First-principles data

Calculations on rhombohedral ThTeSe (R-3m) with r²SCAN+rVV10 yield a volume of the unit cell (hexagonal axes) of 622.3 Å³, a number of formula units Z of 6 and a volume per atom of 34.57 Å³. With PBEsol+D3(BJ), we obtain for cubic RbLiSO4 (F-43m) a volume of the unit cell of 446.8 Å³ and a number of atoms in the cell of 28. With optB88-vdW, we obtain for tetragonal As4PI (P4mm) a volume of the unit cell (Z = 1) of 149.5 Å³ and a volume per atom of 24.92 Å³. Calculations on orthorhombic Na2SnO3 (Cmcm) with MACE-MPA-0 (machine-learned potential) yield a volume of the unit cell of 369.3 Å³ and a number of atoms in the cell of 24. With r²SCAN+rVV10, we obtain for tetragonal AgAl2AsSe2 (I-4m2) a volume of the unit cell (12 atoms) of 285.6 Å³. Calculations on Cu5InTe4 (P1) with r²SCAN+rVV10 yield a volume of the unit cell (Z = 8) of 1859 Å³ and a volume per atom of 23.24 Å³. Calculations on orthorhombic WPt6Cu5 (Cmmm) with SevenNet-l3i5 (machine-learned potential) yield a volume of the unit cell (24 atoms) of 341.5 Å³. With MACE-MPA-0+D3(BJ) (machine-learned potential), we obtain for tetragonal LaYAl2O6 (P4/mmm) a volume of the unit cell (Z = 1) of 104.7 Å³ and a volume per atom of 10.47 Å³. Calculations on tetragonal Y3ScIr4 (P4/mmm) with PBEsol yield a volume of the unit cell of 148.3 Å³, a number of formula units Z of 1 and a volume per atom of 18.54 Å³. Calculations on Ga4Hf3O12 (R3) with r2SCAN yield a volume of the unit cell (hexagonal axes) of 610.5 Å³ and a number of atoms in the cell of 57. Calculations on corundum-type Mg4Ta2O9 (P-3c1) with vdW-DF2 yield a volume of the unit cell of 343.2 Å³, a number of formula units Z of 2 and a volume per atom of 11.44 Å³. With PBEsol, we obtain for cubic LiHfIrSn (F-43m) a volume of the unit cell (16 atoms) of 261.1 Å³ and a volume per atom of 16.32 Å³. With SevenNet-0 (machine-learned potential), we obtain for Cr2HfTaC2N2 (C2/m) a volume of the unit cell of 322.0 Å³ and a number of formula units Z of 4. Calculations on orthorhombic SnGeP4 (Pnma) with r²SCANh yield a volume of the unit cell of 581.3 Å³ and a number of atoms in the cell of 24. With PBE, we obtain for orthorhombic IrPt2 (Immm) a volume of the unit cell (Z = 2) of 91.25 Å³. With r2SCAN, we obtain for tetragonal Ti5VGa2 (P-4m2) a volume of the unit cell (8 atoms) of 127.2 Å³ and a volume per atom of 15.90 Å³. Calculations on tetragonal TlAlSe2 (I4/mcm) with PBEsol yield a volume of the unit cell (16 atoms) of 402.9 Å³. Calculations on Cd3Te3O10 (P21) with PBEsol yield a volume of the unit cell (Z = 2) of 467.5 Å³ and a volume per atom of 14.61 Å³. With r²SCAN+rVV10, we obtain for Ba3MnN3 (P63/m) a volume of the unit cell (Z = 2) of 310.9 Å³. Calculations on orthorhombic Li2AgPSe2S2 (Fmm2) with PBEsol yield a volume of the unit cell of 668.3 Å³ and a number of formula units Z of 4. Calculations on tetragonal MoFeCuMg (P4mm) with PET-OMat-S (machine-learned potential) yield a volume of the unit cell of 57.57 Å³, a number of atoms in the cell of 4 and a volume per atom of 14.39 Å³. With PET-OMAD-S (machine-learned potential), we obtain for chalcopyrite CdSiAs2 (I-42d) a volume of the unit cell (16 atoms) of 379.9 Å³. Calculations on BaLaGe (Cmcm) with r2SCAN yield a volume of the unit cell (Z = 4) of 444.1 Å³. With rigid-ion Morse (force field), we obtain for akimotoite (MgSiO3) (R-3) a volume of the unit cell (hexagonal axes, 30 atoms) of 277.7 Å³. Calculations on Ta3Mo (Pmma) with r2SCAN yield a volume of the unit cell of 138.8 Å³ and a number of atoms in the cell of 8. Calculations on CuTa2Te4 (Pm) with r2SCAN yield a volume of the unit cell (7 atoms) of 172.8 Å³ and a volume per atom of 24.69 Å³. Calculations on cubic CuAl (Pm-3m) with PET-OMat-S (machine-learned potential) yield a volume of the unit cell of 26.36 Å³ and a number of formula units Z of 1. Calculations on tetragonal CaMnTe2 (P4/nmm) with r2SCAN yield a volume of the unit cell of 256.3 Å³ and a number of formula units Z of 2. With MACE-MPA-0 (machine-learned potential), we obtain for tetragonal Pb2HfNbO6 (P4/mmm) a volume of the unit cell of 141.4 Å³ and a number of atoms in the cell of 10. Calculations on cubic LiZnP (F-43m) with HSEsol yield a volume of the unit cell of 183.1 Å³, a number of formula units Z of 4 and a volume per atom of 15.26 Å³. Calculations on tetragonal Sc2ZrRu2Zn2 (I4/mmm) with PBEsol yield a volume of the unit cell (Z = 2) of 232.5 Å³. Calculations on RuSi4P4 (P1) with r2SCAN yield a volume of the unit cell of 151.4 Å³ and a number of atoms in the cell of 9.